{"formula": "Al5Ir3La2", "sg": "Ibam", "xc": "DFT-r2SCAN", "unscreened Drude plasma frequency ħω_p [eV]": 2.43, "smallest principal Drude plasma energy ħω_p [eV]": 2.10, "position of the lowest plasmon resonance [eV]": 15.15, "solar energy absorption of an opaque layer [%]": 48, "luminous transmittance of a 10 nm thick film [%]": 32, "hyperbolic spectral bandwidth Δ(ħω) [eV]": 0.00}
{"formula": "CrNi7", "sg": "P4/mmm", "xc": "DFT-r2SCAN", "real permittivity ε′ at 633 nm": -17, "imaginary dielectric function ε2(633 nm)": 33}
{"formula": "Ga2PtCo", "sg": "P4/mmm", "xc": "DFT-r2SCAN", "average interband dielectric loss factor ε″ over the 800–2500 nm band": 17}
{"formula": "GaRhZr6", "sg": "R-3", "xc": "DFT-r2SCAN", "N(EF) [per eV per atom]": 1.10}
{"formula": "TaNO", "sg": "C2/m", "case": "-1.6% biaxial strain in the (001) plane", "xc": "DFT-PBEsol", "lowest zone-center optical phonon frequency (negative if imaginary) [cm⁻¹]": 78.75, "direction-averaged optical dielectric constant": 7.416, "n∞ (orientational average)": 2.723}
{"formula": "PdRh2Nb2", "sg": "C2/m", "xc": "DFT-r2SCAN", "absorptive part of the interband relative permittivity at 3 eV": 25, "absorptive part of the interband relative permittivity at 5 eV": 10}
{"formula": "Mo2MnF12", "sg": "P-1", "xc": "r²SCAN+U+rVV10", "elastic constant C44 [GPa]": 16.5, "elastic constant C55 [GPa]": 18.8, "elastic constant C66 [GPa]": 10.7, "elastic constant C14 [GPa]": -4.3, "elastic constant C15 [GPa]": -4.3, "elastic constant C16 [GPa]": 1.5}
{"formula": "K2PdH6", "sg": "Fm-3m", "xc": "HSE06+BSE", "refractive index at 589 nm including excitonic effects": 2.007}
{"formula": "Rb3HgCl5", "sg": "I4/mcm", "xc": "r²SCAN+rVV10", "me* (∥ ab) [m_e]": 0.86, "electron mass parallel to the c-axis [m_e]": 0.80}
{"formula": "InZnZrHf", "sg": "P4mm", "case": "on the lattice of HfTiZnIn", "xc": "HSE03", "lowest zone-center optical phonon frequency (negative if imaginary) [cm⁻¹]": 102.7}
{"formula": "AgRb2CsF6", "sg": "P2_1/c", "xc": "DFT-r2SCAN", "magnitude of CQ(Rb) [MHz]": 11.0, "Rb NQR frequency ν_NQR (highest line) [MHz]": 6.09, "Ag-site Vzz [×10²¹ V/m²]": 0.80, "EFG asymmetry parameter η at the Ag site": 0.21}
{"formula": "In2KRbCl8", "sg": "I-4", "xc": "r²SCAN+rVV10 shifted to the HSE06 gap", "index of refraction at 589 nm for light polarized perpendicular to the c-axis": 1.70, "refractive index for 589 nm light polarised parallel to the c-axis": 1.69}